Task: estimate the r2SCAN result for La2Ir3AgGe4 (P-4m2).
Answer: energy above hull (E_hull) 61 meV/atom, E_coh 5.49 eV per atom, DOS(E_F) 0.47 per eV per atom, γ_bare 11.0 mJ/(mol K²), mass density 10.78 g/cm^3 and formation energy E_f calculated with spin–orbit coupling (SOC) -0.727 eV per atom

Q: What does r2SCAN give for Al2ScZr (Pmma)?
A: The energy above hull (E_hull) is 36 meV/atom, the E_coh is 4.70 eV per atom, the DOS(E_F) is 0.60 per eV per atom, the γ_bare is 5.68 mJ/(mol K²) and the mass density is 4.08 g/cm^3.

Q: What does PBEsol+DMFT give for BaIrO6Rh (P312) (+0.5% strain applied along the [0001] axis)?
A: The linear specific heat coefficient γ is 8.136 mJ/(mol K²).

Task: estimate the r2SCAN result for Mn8Ga4CN3 (P-3m1).
Answer: energy above hull (E_hull) 46 meV/atom, E_coh 4.04 eV per atom, DOS(E_F) 0.44 per eV per atom, γ_bare 16.8 mJ/(mol K²) and mass density 6.80 g/cm^3